La6OsCl10 in P-1 by r²SCAN+rVV10 → formation energy relative to the convex hull 29 meV/atom, cohesive energy of the solid 5.08 eV per atom, calculated density 4.59 g/cc, E_form (SOC) -2.309 eV per atom
KUH2Cl8 in P-1 by r²SCAN+rVV10 → formation energy relative to the convex hull 19 meV/atom, cohesive energy of the solid 3.45 eV per atom, calculated density 2.83 g/cc, E_form (SOC) -1.618 eV per atom